Simulation summary

r2SCAN gives a (001) slab of tetragonal Sc5Ni2Bi [I4/mcm] a γ_surf of 0.83 J/m^2.